Computed values

* Li3MoO3F3 (R3, no. 146): r2SCAN+rVV10 calculated band gap 4.57 eV
* ZrCu2Ge (Fm-3m, no. 225): DFT (PBEsol) calculated band gap 0.00 eV
* MgZn3TeS3 (Cm, no. 8): r2SCAN+rVV10 calculated band gap 2.31 eV
* KZnSb (P-6m2), (11-20) surface, 4.5 Å film: DFT-LDA calculated band gap 0.69 eV
* MnNi3Ge2 (P6_3/mmc, no. 194): DFT (r2SCAN) calculated band gap 0.00 eV
* Y3Ni6Ga2 (Im-3m): DFT (r2SCAN) calculated band gap 0.00 eV
* Li2PbGeSe4(100) slab (I-42m, no. 121), 3.4 Å thin film: optPBE-vdW calculated band gap 1.79 eV
* AgTiSnS4 (Imma, no. 74): hybrid DFT (HSE06) calculated band gap 0.87 eV